Computed values

monoclinic MoSrBa2O6 (space group #12), holes by HSE06 with spin–orbit coupling → highest power factor over relaxation time (300 K) 13 ×10¹⁰ W/(m K² s), highest power factor over relaxation time (600 K) 21 ×10¹⁰ W/(m K² s), highest power factor over relaxation time (900 K) 25 ×10¹⁰ W/(m K² s)
Sr2OTe (space group P4/nmm), electrons by HSE06 with spin–orbit coupling → highest power factor over relaxation time (300 K) 3.2 ×10¹⁰ W/(m K² s), highest power factor over relaxation time (600 K) 8.7 ×10¹⁰ W/(m K² s), highest power factor over relaxation time (900 K) 15 ×10¹⁰ W/(m K² s)
monoclinic Ga2Ca3P4 (space group #15), holes by r2SCAN with spin–orbit coupling → highest power factor over relaxation time (300 K) 2.6 ×10¹⁰ W/(m K² s), highest power factor over relaxation time (600 K) 7.2 ×10¹⁰ W/(m K² s), highest power factor over relaxation time (900 K) 14 ×10¹⁰ W/(m K² s)
monoclinic Hg2Cr2O8·H2O (space group #15), holes by HSE06 with spin–orbit coupling → highest power factor over relaxation time (300 K) 8.9 ×10¹⁰ W/(m K² s), highest power factor over relaxation time (600 K) 11 ×10¹⁰ W/(m K² s), highest power factor over relaxation time (900 K) 11 ×10¹⁰ W/(m K² s)
Au7P10I (space group P-31m), holes by HSE06 with spin–orbit coupling → highest power factor over relaxation time (300 K) 19 ×10¹⁰ W/(m K² s), highest power factor over relaxation time (600 K) 29 ×10¹⁰ W/(m K² s), highest power factor over relaxation time (900 K) 32 ×10¹⁰ W/(m K² s)
tetragonal Mo2BiAgO8 (space group #82), holes by HSE06 with spin–orbit coupling (remark: The holes are so heavy that they may hop rather than move in bands, which the calculation assumes) → highest power factor over relaxation time (300 K) 8.8 ×10¹⁰ W/(m K² s), highest power factor over relaxation time (600 K) 12 ×10¹⁰ W/(m K² s), highest power factor over relaxation time (900 K) 13 ×10¹⁰ W/(m K² s)
trigonal ZnMgSeS (space group #156), holes by HSE06 with spin–orbit coupling → highest power factor over relaxation time (300 K) 5.1 ×10¹⁰ W/(m K² s), highest power factor over relaxation time (600 K) 17 ×10¹⁰ W/(m K² s), highest power factor over relaxation time (900 K) 32 ×10¹⁰ W/(m K² s)
Sr3CaO4 (space group Pm-3m), electrons by HSE06 with spin–orbit coupling → highest power factor over relaxation time (300 K) 11 ×10¹⁰ W/(m K² s), highest power factor over relaxation time (600 K) 30 ×10¹⁰ W/(m K² s), highest power factor over relaxation time (900 K) 55 ×10¹⁰ W/(m K² s)
Au4SnP10 (space group R3m), holes by r2SCAN with spin–orbit coupling (remark: The undoped crystal's own electrons and holes change the coefficient by 10 μV/K or more up to 10²⁰ per cm³ at 300 K, up to 10²⁰ at 600 K and up to 10²¹ at 900 K, and the second set's often at heavier doping and lower temperature too. Those values, of which some even have their sign reversed, hang on the overlap, and on giving electrons and holes the same relaxation time. r2SCAN can close a real gap. HSE06 gives these bands no gap) → highest power factor over relaxation time (300 K) 4.3 ×10¹⁰ W/(m K² s), highest power factor over relaxation time (600 K) 9.0 ×10¹⁰ W/(m K² s), highest power factor over relaxation time (900 K) 13 ×10¹⁰ W/(m K² s)
tetragonal GaAuSe2 (space group #84), holes by r2SCAN with spin–orbit coupling → highest power factor over relaxation time (300 K) 7.4 ×10¹⁰ W/(m K² s), highest power factor over relaxation time (600 K) 17 ×10¹⁰ W/(m K² s), highest power factor over relaxation time (900 K) 23 ×10¹⁰ W/(m K² s)
tetragonal Cu3PSe4 (space group #121), holes by r2SCAN with spin–orbit coupling (remark: The undoped crystal's own electrons and holes change the coefficient by 10 μV/K or more up to 10¹⁸ per cm³ at 300 K, up to 10¹⁹ at 600 K and up to 10²⁰ at 900 K, and the second set's often at heavier doping and lower temperature too. Those values, of which some even have their sign reversed, hang on the gap, and on giving electrons and holes the same relaxation time. r2SCAN usually makes a gap too narrow. HSE06 gives these bands a gap of 0.89 eV) → highest power factor over relaxation time (300 K) 19 ×10¹⁰ W/(m K² s), highest power factor over relaxation time (600 K) 57 ×10¹⁰ W/(m K² s), highest power factor over relaxation time (900 K) 91 ×10¹⁰ W/(m K² s)
monoclinic Sn4CaSr3O12 (space group #6), holes by HSE06 with spin–orbit coupling → highest power factor over relaxation time (300 K) 16 ×10¹⁰ W/(m K² s), highest power factor over relaxation time (600 K) 27 ×10¹⁰ W/(m K² s), highest power factor over relaxation time (900 K) 29 ×10¹⁰ W/(m K² s)